DFT results

- Hf4Zn2CN [No. 164]: r²SCAN (remark: metallic, and in good metals electrons carry most of the heat) bulk over shear modulus 1.69, longitudinal sound speed 4.74 km/s, transverse sound speed 2.73 km/s, mean sound speed 3.03 km/s, Debye temperature 359 K, minimum lattice thermal conductivity 0.90 W/(m K)
- CaAuScSe3 [No. 11]: r²SCAN bulk over shear modulus 2.35, longitudinal sound speed 3.72 km/s, transverse sound speed 1.94 km/s, mean sound speed 2.17 km/s, Debye temperature 228 K, minimum lattice thermal conductivity 0.53 W/(m K)
- TiPdAu6 [No. 12]: r²SCAN (remark: metallic, and in good metals electrons carry most of the heat) bulk over shear modulus 4.57, longitudinal sound speed 3.54 km/s, transverse sound speed 1.46 km/s, mean sound speed 1.65 km/s, Debye temperature 191 K, minimum lattice thermal conductivity 0.55 W/(m K)
- Ba2SnAsP [P21/m]: r²SCAN+rVV10 bulk over shear modulus 2.92, longitudinal sound speed 3.17 km/s, transverse sound speed 1.54 km/s, mean sound speed 1.73 km/s, Debye temperature 161 K, minimum lattice thermal conductivity 0.34 W/(m K)